Calculated properties

Task: estimate the r²SCAN result for Zr5MnRu4 (P4/mmm, no. 123).
Answer: ħω_p 3.75 eV, RMS Fermi velocity 4.46 ×10⁵ m/s, product of electrical resistivity ρ and carrier mean free path λ 16.8 ×10⁻¹⁶ Ω m², min. plasma freq. 3.44 eV, largest principal plasma frequency 3.90 eV and resistivity scaling figure of merit ρλ for the best axis 15.2 ×10⁻¹⁶ Ω m²

Task: estimate the r²SCAN result for BaMg9Ga3 (C2/m, no. 12).
Answer: ħω_p 4.74 eV, RMS Fermi velocity 7.58 ×10⁵ m/s, product of electrical resistivity ρ and carrier mean free path λ 17.8 ×10⁻¹⁶ Ω m², min. plasma freq. 3.78 eV, largest principal plasma frequency 5.96 eV and resistivity scaling figure of merit ρλ for the best axis 12.8 ×10⁻¹⁶ Ω m²

Task: estimate the r²SCAN result for LaMg3Al2 (Immm, no. 71).
Answer: ħω_p 2.40 eV, RMS Fermi velocity 4.79 ×10⁵ m/s, product of electrical resistivity ρ and carrier mean free path λ 43.7 ×10⁻¹⁶ Ω m², min. plasma freq. 2.32 eV, largest principal plasma frequency 2.47 eV and resistivity scaling figure of merit ρλ for the best axis 41.3 ×10⁻¹⁶ Ω m²

Q: What does r²SCAN give for Pd4Cu2Zn3 (P-3m1, no. 164)?
A: The ħω_p is 5.97 eV, the RMS Fermi velocity is 8.52 ×10⁵ m/s, the product of electrical resistivity ρ and carrier mean free path λ is 12.2 ×10⁻¹⁶ Ω m², the min. plasma freq. is 4.93 eV, the largest principal plasma frequency is 6.42 eV and the resistivity scaling figure of merit ρλ for the best axis is 11.0 ×10⁻¹⁶ Ω m².

Task: estimate the r²SCAN result for SrAlSi2 (P-3m1, no. 164).
Answer: ħω_p 2.31 eV, RMS Fermi velocity 5.50 ×10⁵ m/s, product of electrical resistivity ρ and carrier mean free path λ 54.5 ×10⁻¹⁶ Ω m², min. plasma freq. 1.69 eV, largest principal plasma frequency 2.56 eV and resistivity scaling figure of merit ρλ for the best axis 44.9 ×10⁻¹⁶ Ω m²

Q: What does r²SCAN give for Y3NiAl3Sn2 (P-62m, no. 189)?
A: The ħω_p is 3.27 eV, the RMS Fermi velocity is 4.00 ×10⁵ m/s, the product of electrical resistivity ρ and carrier mean free path λ is 20.8 ×10⁻¹⁶ Ω m², the min. plasma freq. is 2.90 eV, the largest principal plasma frequency is 3.45 eV and the resistivity scaling figure of merit ρλ for the best axis is 18.7 ×10⁻¹⁶ Ω m².

Q: What does r²SCAN give for Y3MgCu3 (Cmcm, no. 63)?
A: The ħω_p is 3.32 eV, the RMS Fermi velocity is 3.42 ×10⁵ m/s, the product of electrical resistivity ρ and carrier mean free path λ is 16.8 ×10⁻¹⁶ Ω m², the min. plasma freq. is 2.12 eV, the largest principal plasma frequency is 4.27 eV and the resistivity scaling figure of merit ρλ for the best axis is 11.3 ×10⁻¹⁶ Ω m².

Task: estimate the r²SCAN result for HfWZn4 (F-43m).
Answer: ħω_p 2.70 eV, RMS Fermi velocity 3.01 ×10⁵ m/s and product of electrical resistivity ρ and carrier mean free path λ 22.0 ×10⁻¹⁶ Ω m²